Simulation summary

Calculations on Ni$_{2}$Cu$_{4}$Pd [P$\bar{1}$, #2] with PBEsol+DMFT yield a coefficient of the T-linear term in the electronic heat capacity of 18.053 mJ/(mol K²).
With GGA-PBEsol, we obtain for rhombohedral AlBiO$_{3}$ [R3c, #161] a lowest zone-center optical phonon frequency (negative if imaginary) of 83.72 cm⁻¹, an orientation-averaged linear thermal expansion coefficient α$_{L}$(300 K) of 6.497 10⁻⁶/K, a Grüneisen parameter at 300 K of 0.930, a heat capacity C$_{p}$ at 300 K of 96.50 J/(mol K) and a 298.15 K entropy of 100.55 J/(mol K).
With r2SCAN+U, we obtain for Sr6Ti3MoO14 [Pmm2] a convex hull distance ΔE$_{hull}$ of 7 meV/atom, an electronic DOS g(E$_{F}$) of 0.03 per eV per atom, a band-structure Sommerfeld coefficient γ$_{band}$ of 1.7 mJ/(mol K²) and a mass density of 5.21 g/cm3.
Calculations on L12 Ir$_{3}$Ti [Pm$\bar{3}$m, #221] with PBEsol+DMFT yield a coefficient of the T-linear term in the electronic heat capacity of 7.016 mJ/(mol K²).
With r²SCAN, we obtain for Ga$_{2}$Pt$_{2}$La [I4/mmm, #139] a convex hull distance ΔE$_{hull}$ of 87 meV/atom, an E$_{coh}$ of 5.18 eV atom⁻¹, an electronic DOS g(E$_{F}$) of 0.64 per eV per atom, a band-structure Sommerfeld coefficient γ$_{band}$ of 7.50 mJ/(mol K²), a mass density of 11.35 g/cm3 and a ΔH$_{f}$ (incl. SOC) of -0.967 eV atom⁻¹.
Calculations on InZn$_{2}$Ir$_{2}$NiZr$_{3}$ [Amm2, #38] with r²SCAN yield a convex hull distance ΔE$_{hull}$ of 41 meV/atom, an E$_{coh}$ of 5.26 eV atom⁻¹, an electronic DOS g(E$_{F}$) of 0.60 per eV per atom, a band-structure Sommerfeld coefficient γ$_{band}$ of 12.69 mJ/(mol K²), a mass density of 10.33 g/cm3 and a ΔH$_{f}$ (incl. SOC) of -0.665 eV atom⁻¹.
With r²SCAN, we obtain for La3ScIr8 [R3m] a convex hull distance ΔE$_{hull}$ of 47 meV/atom, an E$_{coh}$ of 6.82 eV atom⁻¹, an electronic DOS g(E$_{F}$) of 0.40 per eV per atom, a band-structure Sommerfeld coefficient γ$_{band}$ of 11.3 mJ/(mol K²), a mass density of 14.97 g/cm3 and a ΔH$_{f}$ (incl. SOC) of -0.752 eV atom⁻¹.
Calculations on VSr$_{2}$O$_{4}$ [P2$_{1}$/c, #14] with r2SCAN+U yield a S$_{vib}$(50 K) of 14.0 J/(mol K), a S$_{vib}$(100 K) of 50.4 J/(mol K), a S$_{vib}$(200 K) of 119.0 J/(mol K), a S$_{vib}$(298 K) of 172.2 J/(mol K), a S$_{vib}$(600 K) of 280.7 J/(mol K) and a S$_{vib}$(1000 K) of 366.1 J/(mol K).